Calculated properties

1. amorphous Zr-Ba-Ta-Al-O (cation ratio Zr:Ba:Ta:Al = 43:29:23:5): r2SCAN+rVV10 (remark: a learned potential made the glass) mass density 5.808 g/cm3, modulus of elasticity 78.129 GPa, average cation coordination number 6.304, mean bond length 2.301 angstrom, ΔEf -3.414 eV/atom
2. AgCu2TaSe4 (space group P-42m), holes: r2SCAN + spin-orbit coupling (PF/τ)_max (300 K) 8.9 ×10¹⁰ W/(m K² s), (PF/τ)_max (600 K) 27 ×10¹⁰ W/(m K² s), (PF/τ)_max (900 K) 44 ×10¹⁰ W/(m K² s)
3. ZrTlPS₅ (space group P1̄): r2SCAN+rVV10 shifted to the HSE06 gap calculated absorption onset relative to the band gap 0.37 eV, optical absorption edge at 10 μm⁻¹ (direct transitions only) 3.06 eV, α at 589 nm (direct transitions only) 0.00 per μm, ideal solar cell efficiency for a 0.5 μm thick absorber with direct absorption only 6.8 %
4. HgS2 (space group Pa-3), (210) surface: r²SCAN surface energy γ 0.27 J/m^2
5. beta-germanium disulfide, germanium-on-sulfur antisite, 4e (0.33, 0.03, 0.8): r2SCAN+rVV10 with HSE06 band edges ZPL of the conduction-band-to-defect transition (initial charge state +2) 2.37 eV, E_rel (e⁻ capture at q = +2) 1.03 eV, avg. phonon energy (e⁻ capture at q = +2) 16 meV, classical activation energy for non-radiative electron capture by a centre of charge +2 0.43 eV, emission maximum assuming radiative electron capture by a center of charge +2 1.34 eV, emission linewidth at 300 K for electron capture by the +2 charge state 0.55 eV
6. KBi₂CuS₄ (potassium bismuth copper sulfide) (space group Cmc2₁), fluorine-on-sulfur substitution, Wyckoff position 4a (0, 0.43, 0.01): r2SCAN with HSE06 band edges PL FWHM (300 K, hole capture, initial charge -3) 0.38 eV
7. bilayer ScTe₃: r2SCAN+rVV10 (remark: this method failed a lab check: work of separation) work of separation 0.389 J/m^2
8. CaB₂TiO₆ (space group R3̄c), at the lattice parameters of CaB₂HfO₆: r²SCAN lowest optical phonon frequency at Γ (imaginary shown as negative) 52.65 cm-1
9. double perovskite barium calcium tungstate (space group Fm3̄m): r²SCAN electric field gradient Vzz at Ba 0.00 ×10²¹ V/m², electric field gradient Vzz at Ca 0.00 ×10²¹ V/m², electric field gradient Vzz at W 0.00 ×10²¹ V/m², electric field gradient Vzz at O -0.35 ×10²¹ V/m², asymmetry parameter η of the O EFG tensor 0.00, absolute value of the nuclear quadrupole coupling constant of oxygen 0.214 MHz
10. PtSe₂O₅ (space group C2/c): HSE calculated band-gap energy 2.40 eV
11. lithium peroxide (space group P6̄2m), nitrogen-on-oxygen substitution, 2e (0, 0, 0.31): r2SCAN with HSE06 band edges no. of unpaired e⁻ (charge +1) 0.00, no. of unpaired e⁻ (charge 0) 1, no. of unpaired e⁻ (charge -1) 0.00
12. Zn₂Mo₃O₈ (zinc molybdenum oxide) (space group P6₃mc): rVV10 cell length a 5.855 angstrom, unit cell dimension c 10.026 angstrom; vs experimental value: a = 5.775, c = 9.915 Å (hexagonal)
13. Ba₂Si₅N₈ (space group Pmn2₁), holes in the valence band: r2SCAN + spin-orbit coupling (PF/τ)_max (300 K) 18 ×10¹⁰ W/(m K² s), (PF/τ)_max (600 K) 25 ×10¹⁰ W/(m K² s), (PF/τ)_max (900 K) 27 ×10¹⁰ W/(m K² s)
14. RbGeH (space group P2₁/m): r2SCAN+rVV10 electric field gradient Vzz at Rb 2.40 ×10²¹ V/m², asymmetry parameter η of the Rb EFG tensor 0.81, absolute value of the nuclear quadrupole coupling constant of rubidium 7.75 MHz, frequency of the uppermost Rb NQR line 4.28 MHz, electric field gradient Vzz at Ge -8.18 ×10²¹ V/m², asymmetry parameter η of the Ge EFG tensor 0.27
15. Pt₃GeBi₅ (space group P31m): r2SCAN+rVV10 ρ 12.72 g/cm3, energy above the convex hull of competing phases 75 meV atom⁻¹, crystal binding energy relative to isolated atoms 4.13 eV/atom, density of states at the Fermi energy 0.40 per eV per atom
16. Co₂MnAl(111) on top of Cu(111), fit 2: r2SCAN+rVV10 work of separation 3.50 J/m^2, shortest nearest-neighbor distance across the interface 2.28 angstrom, ΔΦ (Co₂MnAl relative to Cu) -0.860 eV
17. YNb3S6 (space group P63/mcm), (10-11) surface, ending in S over S, Nb and S, from the bulk band edges: r²SCAN surface ionisation energy 4.66 eV
18. YbZr₄S₈ (ytterbium zirconium sulfide) (space group R3̄m): r²SCAN imaginary part of the interband dielectric function at 0.5 eV 10, imaginary part of the interband dielectric function at 0.75 eV 11, imaginary part of the interband dielectric function at 1 eV 6.2, imaginary part of the interband dielectric function at 1.25 eV 2.5, imaginary part of the interband dielectric function at 1.5 eV 1.1, imaginary part of the interband dielectric function at 2 eV 0.67
19. Y-Pd-Pt compound Y₂PdPt (space group P2₁/m): r²SCAN Y 4d contribution to N(EF) in states per eV per Y atom 0.78, Pd 4d contribution to N(EF) in states per eV per Pd atom 0.10, Pt 5d contribution to N(EF) in states per eV per Pt atom 0.10
20. Ba2ScBiTi2O9 (space group Cmmm): HSE calculated band-gap energy 3.53 eV
21. LaZn3N3 (space group P63/mmc), at 300 K: r²SCAN phonon frequency below which 50% of the heat is carried for a grain size of 100 nm 99 cm-1, phonon frequency below which 90% of the heat is carried for a grain size of 100 nm 195 cm-1
22. cesium diuranate (space group C2/m): HSE calculated band-gap energy 3.54 eV
23. CaZnCuGe₂ (calcium zinc copper germanide) (space group I4̄m2): r²SCAN ρ 5.803 g/cm3, average distance from each atom to its closest neighbor 2.620 angstrom, cell length a 4.128 angstrom, unit cell dimension c 10.55 angstrom, mean Zn-site bond distance (CN = 4) 2.496 angstrom
24. Sc₂ZrN₃ (scandium zirconium nitride), (001)-oriented film, t_film ≈ 10 Å, surface ∥ parent {110}_cubic, outermost Sc → Al: GGA-PBEsol calculated band-gap energy 0.00 eV
25. Mn₄GaC₂ (manganese gallium carbide) (space group Cmcm): r²SCAN atomic volume 10.9 Å^3/atom
26. MnRhTiTe4 (space group P1): r²SCAN density of states at the Fermi level with spin-orbit coupling 0.36 per eV per atom
27. W-Mo compound WMo (space group Cmme): r²SCAN electric field gradient Vzz at W -1.18 ×10²¹ V/m², asymmetry parameter η of the W EFG tensor 0.35, electric field gradient Vzz at Mo 0.38 ×10²¹ V/m², asymmetry parameter η of the Mo EFG tensor 0.54, absolute value of the nuclear quadrupole coupling constant of molybdenum 0.203 MHz, frequency of the uppermost Mo NQR line 0.058 MHz
28. In-Al compound In₃Al (space group R3̄m): r²SCAN (remark: elastically unstable) stiffness coefficient c11 55.3 GPa, stiffness coefficient c12 45.6 GPa, stiffness coefficient c13 36.5 GPa, stiffness coefficient c33 57.7 GPa, stiffness coefficient c44 -4.1 GPa, stiffness coefficient c14 2.3 GPa
29. Sc2Se3 (space group P-1): r²SCAN distance to the convex hull 9 meV atom⁻¹, crystal binding energy relative to isolated atoms 5.09 eV/atom, ρ 4.45 g/cm3; vs experimental value: Sc2Se3 (Fddd): cohesive energy = 4.91 eV per atom (heats of formation); Sc2Se3 (Sc2S3 type, orthorhombic, Fddd): density = 4.55 g/cm³ (298 K)
30. Y2WO6 (space group P42/mnm), at 300 K: r²SCAN phonon thermal conductivity along the a axis 7.9 W m⁻¹ K⁻¹, phonon thermal conductivity along b 7.9 W m⁻¹ K⁻¹, lattice part of the thermal conductivity along c 5.9 W m⁻¹ K⁻¹
31. Li2Ti6O13 (space group C2/m), Ti vacancy, site 4i at 0.23 0 0.77: HSE (remark: further charges may be stable) (4+/3+) CTL above the VBM 0.87 eV, (4+/3+) CTL below the CBM 3.76 eV, (3+/2+) CTL above the VBM 1.27 eV, (3+/2+) CTL below the CBM 3.36 eV, (2+/-) CTL above the VBM 1.49 eV, (2+/-) CTL below the CBM 3.14 eV
32. Ir-Cu-Al compound IrCuAl₂ (space group Cmme): r²SCAN σ_abs/V for a small spherical nanoparticle in water at λ = 400–700 nm 8.9 μm²/μm³, σ_abs/V for a small spherical nanoparticle in water at λ = 700–1350 nm 1.6 μm²/μm³